First-principles data

AcBO3 (space group P21/m)
functional: DD-r2SCANH with spin-orbit coupling
calculated VBM–CBM gap: 7.64 eV

Pt-covered Ir(111) under a strain of −2% at 285 °C
functional: VASP (RPBE)
d-band center εd: -2.53 eV
minimum energy change for swapping with a second-layer atom: 0.40 eV
E_ads(CO): -1.08 eV
M–CO stretching frequency of atop CO: 513 1/cm

CdI2-type HfS₂, freestanding sheet, thickness of 3 layers
functional: PET-OMAD-S+D3(BJ) (machine-learned potential)
energy of cleavage: 0.69 J m-2

YCu (space group Cmcm)
functional: DFT (r2SCAN)
hyperbolic bandwidth: 0.00 eV
C*: 13
CIE L*: 81
a* (redness/greenness): 1
b* component in CIE L*a*b* color space: 13
lowest plasma energy ħω_p over all polarisations: 3.36 eV